Computed values

We ran a photodiode's simulation (drift-diffusion, with HSE06's gap and carriers and r²SCAN's spectrum) on orthorhombic MgGeN2 in Pna21 (wavelength: 355, thickness: 2000, diameter: 50, bias: 3, gap: HSE06, bands: hse06) and found that its QE at 355 nm is 0.00 % and its product of 3 dB bandwidth and QE is 0.00 GHz.